Crystal & Space group & System & Functional & DMFT gap in the paramagnetic phase [eV] & DFT+DMFT mass enhancement factor & Sommerfeld coefficient γ per formula unit from DMFT [mJ/(mol K²)] & Maximum persistent local moment μ_loc (one Cartesian component, paramagnetic DMFT) [Bohr magnetons] & Largest single-axis instantaneous local moment from dynamical mean-field theory [Bohr magnetons] & observed \\
\hline
CoSi & P2₁/c, No. 14 & double counting: fixed, bands: r2scan, kelvin: 600 & r2SCAN+DMFT at 600 K with a fixed double counting, paramagnetic & 0.0 & 1.23 & 0.6 & 0.03 & 1.28 & CoSi (P213): Sommerfeld coefficient = 1.3 mJ/(mol K²) \\